Calculated properties

LaIn(AsO4)2 (I-4) by r2SCAN meta-GGA => single-crystal elastic constant C11 230 GPa, single-crystal elastic constant C12 140 GPa, single-crystal elastic constant C13 105 GPa, single-crystal elastic constant C33 173 GPa, single-crystal elastic constant C44 25.1 GPa, single-crystal elastic constant C66 70.2 GPa
La3AuO6 (P2/m) by r2SCAN meta-GGA => single-crystal elastic constant C44 16.9 GPa, single-crystal elastic constant C55 71.7 GPa, single-crystal elastic constant C66 51.6 GPa, single-crystal elastic constant C15 -12.7 GPa, single-crystal elastic constant C25 -11.7 GPa, single-crystal elastic constant C35 -30.8 GPa
C18H32CdN6O8 (C2) by r2SCAN+rVV10 => single-crystal elastic constant C46 0.4 GPa
K4UO2(CO3)3 (C2/c) by r2SCAN meta-GGA => single-crystal elastic constant C46 -5.8 GPa
erbium ruthenium germanide (Er2Ru3Ge5) (Ibam) by r2SCAN meta-GGA => single-crystal elastic constant C11 270 GPa, single-crystal elastic constant C12 102 GPa, single-crystal elastic constant C13 85.1 GPa, single-crystal elastic constant C22 275 GPa, single-crystal elastic constant C23 104 GPa, single-crystal elastic constant C33 243 GPa
intermetallic Ta5VW2 (I4/mmm) by r2SCAN meta-GGA => single-crystal elastic constant C11 306 GPa, single-crystal elastic constant C12 180 GPa, single-crystal elastic constant C13 157 GPa, single-crystal elastic constant C33 306 GPa, single-crystal elastic constant C44 57.5 GPa, single-crystal elastic constant C66 70.0 GPa
Zr5CSb3 (P63/mcm) by r2SCAN meta-GGA => single-crystal elastic constant C11 228 GPa, single-crystal elastic constant C12 86.7 GPa, single-crystal elastic constant C13 65.2 GPa, single-crystal elastic constant C33 220 GPa, single-crystal elastic constant C44 58.1 GPa
Sr3ZrTi2O9 (P-3m1) by r2SCAN meta-GGA => single-crystal elastic constant C11 323 GPa, single-crystal elastic constant C12 106 GPa, single-crystal elastic constant C13 112 GPa, single-crystal elastic constant C33 305 GPa, single-crystal elastic constant C44 118 GPa, single-crystal elastic constant C14 -9.4 GPa
intermetallic LaRhIr2 (R-3m) by r2SCAN meta-GGA => single-crystal elastic constant C11 286 GPa, single-crystal elastic constant C12 166 GPa, single-crystal elastic constant C13 125 GPa, single-crystal elastic constant C33 298 GPa, single-crystal elastic constant C44 53.3 GPa, single-crystal elastic constant C14 16.1 GPa
barium calcium telluride (Ba5CaTe6) (C2/m) by r2SCAN+rVV10 => single-crystal elastic constant C44 27.5 GPa, single-crystal elastic constant C55 27.8 GPa, single-crystal elastic constant C66 20.0 GPa, single-crystal elastic constant C15 -10.9 GPa, single-crystal elastic constant C25 10.6 GPa, single-crystal elastic constant C35 -0.1 GPa
SOCl2 (P21/c) by r2SCAN+rVV10 => single-crystal elastic constant C44 6.4 GPa, single-crystal elastic constant C55 4.1 GPa, single-crystal elastic constant C66 7.7 GPa, single-crystal elastic constant C15 1.6 GPa, single-crystal elastic constant C25 -1.4 GPa, single-crystal elastic constant C35 -1.0 GPa
lanthanum nickel platinum boride (LaNi2PtB) (Imma) by r2SCAN meta-GGA => single-crystal elastic constant C44 57.9 GPa, single-crystal elastic constant C55 64.5 GPa, single-crystal elastic constant C66 42.9 GPa
ZnInGaTe2Se2 (C2) by r2SCAN+rVV10 => single-crystal elastic constant C46 0.5 GPa
MnVP2O7 (C2) by r2SCAN+U => single-crystal elastic constant C11 243 GPa, single-crystal elastic constant C12 67.1 GPa, single-crystal elastic constant C13 93.5 GPa, single-crystal elastic constant C22 196 GPa, single-crystal elastic constant C23 120 GPa, single-crystal elastic constant C33 188 GPa
potassium lead beryllium fluoride (K2PbBe2F8) (R-3m) by r2SCAN meta-GGA => single-crystal elastic constant C11 75.1 GPa, single-crystal elastic constant C12 39.8 GPa, single-crystal elastic constant C13 30.7 GPa, single-crystal elastic constant C33 94.0 GPa, single-crystal elastic constant C44 24.1 GPa, single-crystal elastic constant C14 -1.5 GPa
BaBiO(AsO4) (C2/m) by r2SCAN meta-GGA (remark: elastically unstable) => single-crystal elastic constant C11 128 GPa, single-crystal elastic constant C12 79.5 GPa, single-crystal elastic constant C13 35.7 GPa, single-crystal elastic constant C22 105 GPa, single-crystal elastic constant C23 19.8 GPa, single-crystal elastic constant C33 79.5 GPa